Computed values

| Formula | Symmetry | Functional | Magnetization allowing for noncollinear spins [T] | Energy of the FM state above the lowest magnetic order (collinear or noncollinear) [meV per magnetic atom] |
|---|---|---|---|---|
| FeRu4Si | P-6m2 | DFT-LDA | 0.00 | 55 |